Simulation summary

Q: What does r²SCAN give for Ba3Pb2Al2O10 in P-3m1?
A: The conventional cell volume is 297.3 Å³ and the number of atoms in the cell is 17.

Task: estimate the PET-MAD-S 1.6 (machine-learned potential) result for NbW3Mo2C3 in P3m1, no. 156.
Answer: conventional cell volume 114.5 Å³, number of formula units Z 1 and volume per atom 12.72 Å³

Task: estimate the r²SCAN result for Fe3CoRh4 in P4/mmm, no. 123.
Answer: conventional cell volume (Z = 1) 106.6 Å³ and volume per atom 13.33 Å³

Task: estimate the r2SCAN+rVV10 result for BaScAlTe4 in I-4.
Answer: conventional cell volume 510.3 Å³ and number of atoms in the cell 14

Q: What does GGA-PBEsol give for InGa2Al2P5 in C2221?
A: The conventional cell volume is 848.9 Å³ and the number of formula units Z is 4.

Task: estimate the SevenNet-l3i5 (machine-learned potential) result for In3Ga2As5 in R3m, no. 160.
Answer: conventional cell volume (hexagonal axes) 819.8 Å³ and number of formula units Z 3

Q: What does r²SCAN give for Ca3RuCu2 in I4_1/amd, no. 141?
A: The conventional cell volume is 3421 Å³ and the number of atoms in the cell is 144.

Q: What does GGA-PBEsol give for KAg2VO4 in I-42m?
A: The conventional cell volume is 236.4 Å³ and the number of formula units Z is 2.

Task: estimate the r2SCAN+D3(BJ) result for Ca3SrNb2O9 in P-3m1, no. 164.
Answer: conventional cell volume 222.8 Å³ and number of atoms in the cell 15

Q: What does r²SCAN give for BaH(OH) in P4/nmm?
A: The conventional cell volume is 112.1 Å³, the number of formula units Z is 2 and the volume per atom is 14.01 Å³.

Q: What does vdW-DF2 give for CrF3 in R-3c?
A: The conventional cell volume (hexagonal axes, 24 atoms) is 299.3 Å³.

Task: estimate the r²SCAN result for PbHf2O5 in Amm2, no. 38.
Answer: conventional cell volume (Z = 2) 225.9 Å³ and volume per atom 14.12 Å³

Q: What does GGA-PBEsol give for zircon LuVO4?
A: The conventional cell volume is 304.7 Å³ and the number of formula units Z is 4.

Q: What does OFR2 give for Ca2CuSi in Amm2?
A: The conventional cell volume is 188.8 Å³, the number of atoms in the cell is 8 and the volume per atom is 23.60 Å³.

Task: estimate the GGA-PBEsol result for AgCd in Pm-3m, no. 221.
Answer: conventional cell volume 36.36 Å³, number of atoms in the cell 2 and volume per atom 18.18 Å³

Task: estimate the r2SCAN+D3 result for Si3H in P-3m1.
Answer: conventional cell volume 142.9 Å³ and number of atoms in the cell 8